Calculated properties

crystal, space group, functional, unit cell volume (28 atoms) [Å³], volume per atom [Å³]
MgZn5CdS7, Cm, MACE-MPA-0 (machine-learned potential), 598.7, 21.38